* SnCl4 [P2/c]: PBE+D3(BJ) unit cell volume (10 atoms) 272.1 Å³
* La8AgSn2 [C2/m]: r2SCAN meta-GGA unit cell volume 733.5 Å³, number of atoms in the cell 22, volume per atom 33.34 Å³
* NbTiSi [I4/mmm]: HSE03 cell volume V (12 atoms) 187.6 Å³
* Sb2TeSe3 [P1]: r2SCAN+rVV10 conventional cell volume 1140 Å³, number of formula units Z 6
* TiSSe [P-6m2]: DFT-LDA unit-cell volume (6 atoms) 114.4 Å³
* K2PtAs2 [Cmcm]: r2SCANh cell volume V 563.6 Å³, number of atoms in the cell 20, volume per atom 28.18 Å³
* Ti2TaMo3 [Cmmm]: r2SCAN meta-GGA cell volume 192.6 Å³, number of atoms in the cell 12, volume per atom 16.05 Å³
* Hg3SeTe2 [I-4m2]: PET-OMat-S (machine-learned potential) unit-cell volume 418.0 Å³, number of formula units Z 2